First-principles data

With r²SCAN+rVV10, we obtain for CaEuSb (I4/mmm, tetragonal) an E_above_hull of 0.0 meV/atom, a cohesive energy (E_coh) of 3.58 eV/atom, a DOS at the Fermi level of 0.30 per eV per atom, a Sommerfeld constant without mass enhancement of 2.13 mJ/(mol K²), a crystal density of 5.38 g/cm^3 and a heat of formation with spin-orbit effects included of -1.111 eV/atom.
With PET-OMAD-S (machine-learned potential), we obtain for HZO (HfZrO4) (I4_1/a, tetragonal) an α_V/3 (300 K) of 11.37 ppm/K, a Grüneisen constant γ at room temperature of 2.083, an isobaric heat capacity at room temperature of 117.12 J/(mol K) and a third-law entropy at 298.15 K of 120.12 J/(mol K).
Calculations on Mg3Rh2Ga3 (Cmcm, orthorhombic) with r2SCAN meta-GGA yield an E_above_hull of 65 meV/atom, a cohesive energy (E_coh) of 3.54 eV/atom, a DOS at the Fermi level of 0.44 per eV per atom, a Sommerfeld constant without mass enhancement of 8.40 mJ/(mol K²) and a crystal density of 6.14 g/cm^3.
Calculations on BaCuInF7 (C2/c, monoclinic) with r2SCAN meta-GGA yield a molar heat capacity at constant volume at 50 K of 58 J/(mol K), a molar heat capacity at constant volume at 100 K of 122 J/(mol K), a molar heat capacity at constant volume at 200 K of 189 J/(mol K), a molar heat capacity at constant volume at 298 K of 217 J/(mol K), a molar heat capacity at constant volume at 600 K of 240 J/(mol K) and a molar heat capacity at constant volume at 1000 K of 246 J/(mol K).
With PET-MAD, harmonic, on a structure that the potential relaxed and DFT didn't, we obtain for Y6O8(O2) (C2/m, monoclinic) an upper-to-lower edge frequency ratio of the lowest phonon band gap (machine-learning potential, 1 if no gap) of 1.38, a MLIP zero-point energy E_ZPE of 60.2 meV/atom and a vibrational entropy at 298 K by a learned potential of 328 J/(mol K).
With r2SCAN meta-GGA, we obtain for PtCuAl2 (Fm-3m, cubic) an E_above_hull of 75 meV/atom, a cohesive energy (E_coh) of 4.88 eV/atom, a DOS at the Fermi level of 0.21 per eV per atom, a Sommerfeld constant without mass enhancement of 1.96 mJ/(mol K²), a crystal density of 9.49 g/cm^3 and a heat of formation with spin-orbit effects included of -0.681 eV/atom.
Calculations on BaPtGe (P2_13, cubic) with ab initio molecular dynamics (r²SCAN, at a learned potential's melting point) yield a ΔH_fus (AIMD) of 104.1 kJ/mol, a relative volume change upon fusion of 12.0 %, an AIMD crystal volume at the calculated melting temperature of 27.70 Å³/atom, a mass density of the liquid phase from first-principles molecular dynamics at the computed melting point of 7.23 g/cm^3, an average atomic diffusion coefficient in the melt at the calculated melting point (AIMD) of 1.8 10⁻⁵ cm²/s and a DFT-MD melt DOS(E_F) at the computed melting point of 0.51 per eV and atom.
Calculations on Cu8Si (Fm-3m, cubic) with r²SCAN, harmonic yield an upper-to-lower edge frequency ratio of the lowest phonon band gap (r2SCAN, 1 if no gap) of 1, a ZPVE (r²SCAN) of 32.7 meV/atom and a r2SCAN vibrational entropy at 298 K of 283.5 J/(mol K).
With harmonic phonons (r²SCAN, with PBEsol+U's Born charges), we obtain for AcFeO3 (Imma) (element: O) an upper-to-lower edge frequency ratio of the lowest phonon band gap (r2SCAN, 1 if no gap) of 1.06, a ZPVE (r²SCAN) of 53.1 meV/atom, a r2SCAN vibrational entropy at 298 K of 122.0 J/(mol K), a harmonic heat capacity C_V at 298 K (r2SCAN) of 104.0 J/(mol K), an average vibrational frequency of O (r2SCAN) of 361 cm⁻¹ and a mean force constant of O (r2SCAN) of 144 N/m.
Calculations on Ru2FeSi (P4/mmm) with r2SCAN meta-GGA yield an E_above_hull of 36 meV/atom, a cohesive energy (E_coh) of 5.90 eV/atom, a DOS at the Fermi level of 0.44 per eV per atom, a Sommerfeld constant without mass enhancement of 4.12 mJ/(mol K²) and a crystal density of 9.42 g/cm^3.
With PBEsol+DMFT, we obtain for Cr4Ga (I4/m) a coefficient of the T-linear term in the electronic heat capacity of 11.430 mJ/(mol K²).
Calculations on Zr2CdIn (Cmmm) with r2SCAN meta-GGA yield an E_above_hull of 0.0 meV/atom, a cohesive energy (E_coh) of 4.02 eV/atom, a DOS at the Fermi level of 0.69 per eV per atom, a Sommerfeld constant without mass enhancement of 6.52 mJ/(mol K²) and a crystal density of 7.86 g/cm^3.
Calculations on LiMnO(AsO4) (P-1, triclinic) with r²SCAN+U yield a vib. entropy (50 K) of 4.0 J/(mol K), a vib. entropy (100 K) of 23.2 J/(mol K), a vib. entropy (200 K) of 76.0 J/(mol K), a vib. entropy (298 K) of 125.6 J/(mol K), a vib. entropy (600 K) of 239.2 J/(mol K) and a vib. entropy (1000 K) of 335.2 J/(mol K).
With r2SCAN meta-GGA, we obtain for ZrCr2Al5 (I4/mmm, tetragonal) an E_above_hull of 51 meV/atom, a cohesive energy (E_coh) of 4.16 eV/atom, a DOS at the Fermi level of 0.36 per eV per atom, a Sommerfeld constant without mass enhancement of 6.88 mJ/(mol K²) and a crystal density of 4.32 g/cm^3.
Calculations on Sr2Ag3 (Cmcm) with r2SCAN meta-GGA yield an E_above_hull of 17 meV/atom, a cohesive energy (E_coh) of 2.71 eV/atom, a DOS at the Fermi level of 0.46 per eV per atom, a Sommerfeld constant without mass enhancement of 5.45 mJ/(mol K²) and a crystal density of 5.74 g/cm^3.
Calculations on La2Ir3Sb4 (Pnma) with r2SCAN meta-GGA yield an E_above_hull of 0.0 meV/atom, a cohesive energy (E_coh) of 5.24 eV/atom, a DOS at the Fermi level of 0.58 per eV per atom, a Sommerfeld constant without mass enhancement of 12.33 mJ/(mol K²), a crystal density of 10.66 g/cm^3 and a heat of formation with spin-orbit effects included of -0.847 eV/atom.